Sr-Cu-Sn compound SrCu₄Sn₂ (I4/mcm) / PET-OMAD-S (machine-learned potential) / unit cell volume 505.0 Å³ / number of atoms in the cell 28
Ta-Cu compound TaCu (Pm3̄m) / HSE / unit cell volume 29.93 Å³ / number of atoms in the cell 2